First-principles data

compound & symmetry & case & method & cubic forces at classical thermal displacements percent of harmonic & four phonon percent of heat carrying phonons scattering & tunnelling percent of conductivity \\
\hline
Co3Cr4(PO4)6 & P-1 & at 300 K & r2SCAN+U & 13 & 8 & 8 \\
monoclinic AgCaLaTe3 & P2_1/m & calculated at 300 K & r2SCAN+rVV10 & 22 & 10 & 10 \\
Ge2S5 & P-1 & at 300 K & r2SCAN+rVV10 & 16 & 8 & 14 \\
trigonal F6Mn2Sr & P-31m & calculated at 300 K & r2SCAN+U & 25 & 12 & 12 \\
hexagonal tellurium(VI) oxide (TeO3) & P6_322 & calculated at 300 K & r2SCAN & 13 & 2 & 0.00 \\
rhombohedral LaOPZn & R-3m & calculated at 300 K & r2SCAN & 18 & 6 & 2 \\
monoclinic CoP3Si3 & P2_1 & calculated at 300 K & r2SCAN & 14 & 2 & 1 \\
orthorhombic CaMgP2Sr & Cmc2_1 & calculated at 600 K & r2SCAN+rVV10 & 23 & 9 & 13 \\
tetragonal zinc tin diarsenide (ZnSnAs2) & P-4m2 & calculated at 300 K & r2SCAN+rVV10 & 17 & 13 & 0.00 \\
β-trigermanium tetranitride & P6_3/m & calculated at 300 K & r2SCAN & 13 & 6 & 0.00 \\
trigonal GaPSSi & P3m1 & calculated at 600 K & r2SCAN+rVV10 & 22 & 16 & 0.00 \\
orthorhombic AuKNa2O2 & Pnnm & calculated at 300 K & r2SCAN & 25 & 9 & 9 \\
tetragonal ClFeO3Sr2 & P4/nmm & calculated at 300 K & r2SCAN+U & 16 & 12 & 8 \\
trigonal GaInIrO6 & P-31c & calculated at 600 K & r2SCAN & 20 & 8 & 9 \\
orthorhombic ClFOPb2 & Cmme & calculated at 300 K & r2SCAN & 20 & 14 & 14 \\
chalcopyrite MgSiAs2 & I-42d & at 600 K & r2SCAN & 24 & 19 & 2 \\